Computed values

| Formula | Symmetry | Theory | Unit cell volume (Z = 1) [Å³] |
|---|---|---|---|
| Zn2SeCl2 | P-3m1 | r2SCAN+D3(BJ) | 100.9 |